Calculated properties

La10Bi3Te3 in P-62m by r2SCAN+rVV10 → total spin moment 0.00 μB/formula unit
RaHfS3 in Pnma by r2SCAN+rVV10 → total spin moment 0.00 μB/formula unit
CuCd3Zn4O8 in Cm by PBEsol (remark: another spin order may be lower) → total spin moment 1.01 μB/formula unit
K3AgCl4 in Pmm2 by r2SCAN → total spin moment 0.00 μB/formula unit